Calculated properties

ScAgTe2 (space group R3m) by SevenNet-0 (machine-learned potential) -> unit-cell volume (hexagonal axes) 357.3 Å³, number of atoms in the cell 12
ScHf4P5 (space group R-3m) by r2SCAN -> cell volume (hexagonal axes, 30 atoms) 539.7 Å³
Sb2SeTe2 (space group Pm) by PBE -> unit cell volume 326.3 Å³, number of atoms in the cell 10
InGaO3 (space group R32) by r²SCAN+D3(BJ)-ATM -> unit-cell volume (hexagonal axes, Z = 6) 332.5 Å³
YGa2N3 (space group P3m1) by MACE-MPA-0+D3(BJ) (machine-learned potential) -> unit cell volume 162.8 Å³, number of atoms in the cell 12
cubic Nd2O3 by HSE06 -> unit cell volume 1374 Å³, number of atoms in the cell 80, volume per atom 17.18 Å³
Si2CGe (space group Cm) by PBE -> cell volume 244.3 Å³, number of formula units Z 4
Fe5Pt6Ga (space group Immm) by r2SCAN -> unit cell volume 337.2 Å³, number of formula units Z 2